{"formula": "BiMgO(AsO4)", "sg": "P-1", "case": "holes in the valence band", "xc": "r2SCAN + spin-orbit coupling", "(PF/τ)_max (300 K) [×10¹⁰ W/(m K² s)]": 12, "(PF/τ)_max (600 K) [×10¹⁰ W/(m K² s)]": 19, "(PF/τ)_max (900 K) [×10¹⁰ W/(m K² s)]": 20}
{"formula": "Rb3VO(CO3)(O2)2", "sg": "Cm", "case": "holes in the valence band", "xc": "HSE06 + spin-orbit coupling", "remark": "The holes are so heavy that they may hop rather than move in bands, which the calculation assumes", "(PF/τ)_max (300 K) [×10¹⁰ W/(m K² s)]": 2.5, "(PF/τ)_max (600 K) [×10¹⁰ W/(m K² s)]": 1.5, "(PF/τ)_max (900 K) [×10¹⁰ W/(m K² s)]": 1.2}
{"formula": "potassium arsenide (K3As)", "sg": "P6_3/mmc", "case": "electron transport", "xc": "r2SCAN + spin-orbit coupling", "remark": "The undoped crystal's own electrons and holes change the coefficient by 10 μV/K or more up to 10¹⁸ per cm³ at 600 K and up to 10¹⁹ at 900 K, and the second set's often at heavier doping and lower temperature too. Those values hang on the gap, and on giving electrons and holes the same relaxation time. r2SCAN usually makes a gap too narrow. HSE06 gives these bands a gap of 0.71 eV", "(PF/τ)_max (300 K) [×10¹⁰ W/(m K² s)]": 1.6, "(PF/τ)_max (600 K) [×10¹⁰ W/(m K² s)]": 4.4, "(PF/τ)_max (900 K) [×10¹⁰ W/(m K² s)]": 8.1}
{"formula": "BaMg2Hf2O7", "sg": "I4/mmm", "case": "holes", "xc": "r2SCAN + spin-orbit coupling", "(PF/τ)_max (300 K) [×10¹⁰ W/(m K² s)]": 13, "(PF/τ)_max (600 K) [×10¹⁰ W/(m K² s)]": 26, "(PF/τ)_max (900 K) [×10¹⁰ W/(m K² s)]": 40}
{"formula": "B2 PbS", "case": "holes in the valence band", "xc": "r2SCAN + spin-orbit coupling", "remark": "The undoped crystal's own electrons and holes change the coefficient by 10 μV/K or more up to 10²¹ per cm³ at 300 K, up to 10²¹ at 600 K and up to 10²¹ at 900 K, and the second set's often at heavier doping and lower temperature too. Those values hang on the overlap, and on giving electrons and holes the same relaxation time. r2SCAN can close a real gap. HSE06 gives these bands no gap", "(PF/τ)_max (300 K) [×10¹⁰ W/(m K² s)]": 36, "(PF/τ)_max (600 K) [×10¹⁰ W/(m K² s)]": 100, "(PF/τ)_max (900 K) [×10¹⁰ W/(m K² s)]": 150}
{"formula": "zirconium palladium aluminum antimonide (Zr2Pd2AlSb)", "sg": "I-42d", "case": "holes in the valence band", "xc": "HSE06 + spin-orbit coupling", "(PF/τ)_max (300 K) [×10¹⁰ W/(m K² s)]": 23, "(PF/τ)_max (600 K) [×10¹⁰ W/(m K² s)]": 43, "(PF/τ)_max (900 K) [×10¹⁰ W/(m K² s)]": 51}
{"formula": "gallium aluminum phosphide (GaAl2P3)", "sg": "Cc", "case": "electron transport", "xc": "r2SCAN + spin-orbit coupling", "(PF/τ)_max (300 K) [×10¹⁰ W/(m K² s)]": 9.5, "(PF/τ)_max (600 K) [×10¹⁰ W/(m K² s)]": 28, "(PF/τ)_max (900 K) [×10¹⁰ W/(m K² s)]": 52}
{"formula": "ThOSe", "sg": "P4/nmm", "case": "electron transport", "xc": "r2SCAN + spin-orbit coupling", "(PF/τ)_max (300 K) [×10¹⁰ W/(m K² s)]": 3.4, "(PF/τ)_max (600 K) [×10¹⁰ W/(m K² s)]": 9.1, "(PF/τ)_max (900 K) [×10¹⁰ W/(m K² s)]": 16}
{"formula": "Na3SbO4", "sg": "P2/c", "case": "holes in the valence band", "xc": "HSE06 + spin-orbit coupling", "remark": "The holes are so heavy that they may hop rather than move in bands, which the calculation assumes", "(PF/τ)_max (300 K) [×10¹⁰ W/(m K² s)]": 19, "(PF/τ)_max (600 K) [×10¹⁰ W/(m K² s)]": 17, "(PF/τ)_max (900 K) [×10¹⁰ W/(m K² s)]": 16}
{"formula": "pyrochlore Pt2In2O7", "case": "holes in the valence band", "xc": "HSE06 + spin-orbit coupling", "(PF/τ)_max (300 K) [×10¹⁰ W/(m K² s)]": 5.2, "(PF/τ)_max (600 K) [×10¹⁰ W/(m K² s)]": 14, "(PF/τ)_max (900 K) [×10¹⁰ W/(m K² s)]": 21}
{"formula": "calcium titanium tin oxide (CaTi2SnO6)", "sg": "Amm2", "case": "electron transport", "xc": "r2SCAN + spin-orbit coupling", "(PF/τ)_max (300 K) [×10¹⁰ W/(m K² s)]": 11, "(PF/τ)_max (600 K) [×10¹⁰ W/(m K² s)]": 19, "(PF/τ)_max (900 K) [×10¹⁰ W/(m K² s)]": 23}
{"formula": "SrAl4Sb2O12", "sg": "I4/m", "case": "holes in the valence band", "xc": "HSE06 + spin-orbit coupling", "(PF/τ)_max (300 K) [×10¹⁰ W/(m K² s)]": 5.1, "(PF/τ)_max (600 K) [×10¹⁰ W/(m K² s)]": 11, "(PF/τ)_max (900 K) [×10¹⁰ W/(m K² s)]": 13}
{"formula": "C6H12CaO14P2", "sg": "P-1", "case": "electron transport", "xc": "r2SCAN + spin-orbit coupling", "(PF/τ)_max (300 K) [×10¹⁰ W/(m K² s)]": 6.3, "(PF/τ)_max (600 K) [×10¹⁰ W/(m K² s)]": 9.7, "(PF/τ)_max (900 K) [×10¹⁰ W/(m K² s)]": 10}
{"formula": "barium zinc oxide (Ba3ZnO4)", "sg": "R-3c", "case": "holes in the valence band", "xc": "HSE06 + spin-orbit coupling", "(PF/τ)_max (300 K) [×10¹⁰ W/(m K² s)]": 19, "(PF/τ)_max (600 K) [×10¹⁰ W/(m K² s)]": 36, "(PF/τ)_max (900 K) [×10¹⁰ W/(m K² s)]": 46}
{"formula": "SrRh2Ga2", "sg": "Fddd", "case": "holes", "xc": "r2SCAN + spin-orbit coupling", "remark": "The undoped crystal's own electrons and holes change the coefficient by 10 μV/K or more up to 10¹⁹ per cm³ at 300 K, up to 10²⁰ at 600 K and up to 10²¹ at 900 K, and the second set's often at heavier doping and lower temperature too. Those values, of which some even have their sign reversed, hang on the gap, and on giving electrons and holes the same relaxation time. HSE06 gives these bands a gap of 0.05 eV", "maximum power factor per unit relaxation time (PF/τ) for Seebeck magnitudes ≥ 100 μV/K at 300 K [×10¹⁰ W/(m K² s)]": 39}
{"formula": "Ag2InGaTe2Se2", "sg": "C2", "case": "electron transport", "xc": "r2SCAN + spin-orbit coupling", "remark": "The undoped crystal's own electrons and holes change the coefficient by 10 μV/K or more up to 10¹⁸ per cm³ at 900 K, and the second set's often at heavier doping and lower temperature too. Those values hang on the gap, and on giving electrons and holes the same relaxation time. r2SCAN usually makes a gap too narrow. HSE06 gives these bands a gap of 0.99 eV", "(PF/τ)_max (300 K) [×10¹⁰ W/(m K² s)]": 1.0, "(PF/τ)_max (600 K) [×10¹⁰ W/(m K² s)]": 2.9, "(PF/τ)_max (900 K) [×10¹⁰ W/(m K² s)]": 5.5}
{"formula": "CdP4", "sg": "P21/c", "case": "electrons", "xc": "HSE06 + spin-orbit coupling", "maximum power factor per unit relaxation time (PF/τ) for Seebeck magnitudes ≥ 100 μV/K at 300 K [×10¹⁰ W/(m K² s)]": 7.6}
{"formula": "Rh2TeO6", "sg": "P4_2/mnm", "case": "electron transport", "xc": "HSE06 + spin-orbit coupling", "(PF/τ)_max (300 K) [×10¹⁰ W/(m K² s)]": 16, "(PF/τ)_max (600 K) [×10¹⁰ W/(m K² s)]": 36, "(PF/τ)_max (900 K) [×10¹⁰ W/(m K² s)]": 55}
{"formula": "BaSn3Te4", "sg": "Cmmm", "case": "electrons", "xc": "r2SCAN + spin-orbit coupling", "remark": "The undoped crystal's own electrons and holes change the coefficient by 10 μV/K or more up to 10¹⁸ per cm³ at 600 K and up to 10¹⁹ at 900 K, and the second set's often at heavier doping and lower temperature too. Those values hang on the gap, and on giving electrons and holes the same relaxation time. r2SCAN usually makes a gap too narrow. HSE06 gives these bands a gap of 0.41 eV", "maximum power factor per unit relaxation time (PF/τ) for Seebeck magnitudes ≥ 100 μV/K at 300 K [×10¹⁰ W/(m K² s)]": 2.9, "maximum power factor per unit relaxation time (PF/τ) for Seebeck magnitudes ≥ 100 μV/K at 600 K [×10¹⁰ W/(m K² s)]": 47}
{"formula": "ZnTiTeO6", "sg": "P-31c", "case": "holes in the valence band", "xc": "HSE06 + spin-orbit coupling", "(PF/τ)_max (300 K) [×10¹⁰ W/(m K² s)]": 27, "(PF/τ)_max (600 K) [×10¹⁰ W/(m K² s)]": 35, "(PF/τ)_max (900 K) [×10¹⁰ W/(m K² s)]": 37}
{"formula": "silver indium telluride (AgIn5Te8)", "sg": "P-42m", "case": "holes in the valence band", "xc": "HSE06 + spin-orbit coupling", "(PF/τ)_max (300 K) [×10¹⁰ W/(m K² s)]": 15, "(PF/τ)_max (600 K) [×10¹⁰ W/(m K² s)]": 29, "(PF/τ)_max (900 K) [×10¹⁰ W/(m K² s)]": 37}
{"formula": "BaMo2O5(SeO3)2", "sg": "Cmc21", "case": "holes", "xc": "r2SCAN + spin-orbit coupling", "remark": "The holes are so heavy that they may hop rather than move in bands, which the calculation assumes", "(PF/τ)_max (300 K) [×10¹⁰ W/(m K² s)]": 5.8, "(PF/τ)_max (600 K) [×10¹⁰ W/(m K² s)]": 7.1, "(PF/τ)_max (900 K) [×10¹⁰ W/(m K² s)]": 6.8}
{"formula": "Cu2InAlSe3S", "sg": "P1", "case": "electrons", "xc": "r2SCAN + spin-orbit coupling", "remark": "The undoped crystal's own electrons and holes change the coefficient by 10 μV/K or more up to 10¹⁸ per cm³ at 900 K, and the second set's often at heavier doping and lower temperature too. Those values hang on the gap, and on giving electrons and holes the same relaxation time. r2SCAN usually makes a gap too narrow. HSE06 gives these bands a gap of 1.55 eV", "maximum power factor per unit relaxation time (PF/τ) for Seebeck magnitudes ≥ 100 μV/K at 900 K [×10¹⁰ W/(m K² s)]": 7.0}
{"formula": "Sr3(BO3)P", "sg": "P6_3/mmc", "case": "electron transport", "xc": "r2SCAN + spin-orbit coupling", "(PF/τ)_max (300 K) [×10¹⁰ W/(m K² s)]": 14, "(PF/τ)_max (600 K) [×10¹⁰ W/(m K² s)]": 38, "(PF/τ)_max (900 K) [×10¹⁰ W/(m K² s)]": 52}
{"formula": "Bi2TeO6", "sg": "Cmce", "case": "electron transport", "xc": "HSE06 + spin-orbit coupling", "(PF/τ)_max (300 K) [×10¹⁰ W/(m K² s)]": 2.6, "(PF/τ)_max (600 K) [×10¹⁰ W/(m K² s)]": 7.1, "(PF/τ)_max (900 K) [×10¹⁰ W/(m K² s)]": 14}
{"formula": "K3BAs2", "sg": "C2/c", "case": "holes in the valence band", "xc": "HSE06 + spin-orbit coupling", "(PF/τ)_max (300 K) [×10¹⁰ W/(m K² s)]": 5.2, "(PF/τ)_max (600 K) [×10¹⁰ W/(m K² s)]": 14, "(PF/τ)_max (900 K) [×10¹⁰ W/(m K² s)]": 22}
{"formula": "CuMg2AlSe4", "sg": "I-42m", "case": "electrons", "xc": "r2SCAN + spin-orbit coupling", "(PF/τ)_max (300 K) [×10¹⁰ W/(m K² s)]": 1.7, "(PF/τ)_max (600 K) [×10¹⁰ W/(m K² s)]": 4.7, "(PF/τ)_max (900 K) [×10¹⁰ W/(m K² s)]": 11}
{"formula": "strontium yttrium copper telluride (SrYCuTe3)", "sg": "Cmcm", "case": "holes in the valence band", "xc": "r2SCAN + spin-orbit coupling", "remark": "The undoped crystal's own electrons and holes change the coefficient by 10 μV/K or more up to 10¹⁹ per cm³ at 900 K, and the second set's often at heavier doping and lower temperature too. Those values hang on the gap, and on giving electrons and holes the same relaxation time. r2SCAN usually makes a gap too narrow. HSE06 gives these bands a gap of 0.97 eV", "(PF/τ)_max (300 K) [×10¹⁰ W/(m K² s)]": 4.3, "(PF/τ)_max (600 K) [×10¹⁰ W/(m K² s)]": 13, "(PF/τ)_max (900 K) [×10¹⁰ W/(m K² s)]": 22}
{"formula": "κ-AlF3", "case": "electron transport", "xc": "HSE06 + spin-orbit coupling", "(PF/τ)_max (300 K) [×10¹⁰ W/(m K² s)]": 3.1, "(PF/τ)_max (600 K) [×10¹⁰ W/(m K² s)]": 9.3}
{"formula": "SrLa4Al4TiO15", "sg": "Cmmm", "case": "electron transport", "xc": "HSE06 + spin-orbit coupling", "(PF/τ)_max (300 K) [×10¹⁰ W/(m K² s)]": 12, "(PF/τ)_max (600 K) [×10¹⁰ W/(m K² s)]": 23, "(PF/τ)_max (900 K) [×10¹⁰ W/(m K² s)]": 31}
{"formula": "Ag2In2SiSe6", "sg": "Cc", "case": "holes in the valence band", "xc": "r2SCAN + spin-orbit coupling", "remark": "The undoped crystal's own electrons and holes change the coefficient by 10 μV/K or more up to 10¹⁸ per cm³ at 900 K, and the second set's often at heavier doping and lower temperature too. Those values hang on the gap, and on giving electrons and holes the same relaxation time. r2SCAN usually makes a gap too narrow. HSE06 gives these bands a gap of 1.41 eV", "(PF/τ)_max (300 K) [×10¹⁰ W/(m K² s)]": 6.1, "(PF/τ)_max (600 K) [×10¹⁰ W/(m K² s)]": 15, "(PF/τ)_max (900 K) [×10¹⁰ W/(m K² s)]": 22}
{"formula": "magnesium cadmium zinc selenide (MgCdZn2Se4)", "sg": "I-42m", "case": "holes in the valence band", "xc": "r2SCAN + spin-orbit coupling", "(PF/τ)_max (300 K) [×10¹⁰ W/(m K² s)]": 7.8, "(PF/τ)_max (600 K) [×10¹⁰ W/(m K² s)]": 27, "(PF/τ)_max (900 K) [×10¹⁰ W/(m K² s)]": 51}